Task: estimate the DFT (r2SCAN) result for dilute Nb_{Ru} in rutile-type O2Ru (remark: with a chemical potential of -1.38 eV for the replaced atom).
Answer: heat of solution from its element -6.74 eV

Q: What does DFT (r2SCAN) give for a dilute Cr solute in LiTbGe (P-62m) (remark: it replaces Li; with a chemical potential of -0.42 eV for the replaced atom)?
A: The heat of solution from its element is 0.18 eV.

Task: estimate the DFT (r2SCAN) result for a dilute Ni impurity in γ-AlTi (remark: it replaces Al; with a chemical potential of -0.74 eV for the replaced atom).
Answer: heat of solution from its element -0.45 eV

Q: What does DFT (r2SCAN) give for a dilute Ag impurity in Pt (remark: it replaces Pt)?
A: The heat of solution from its element is 0.07 eV, the heat of solution at saturation is 0.23 eV, the change of volume is 1.2 Å³ per solute atom and the strongest binding with a neighbouring vacancy is -0.07 eV.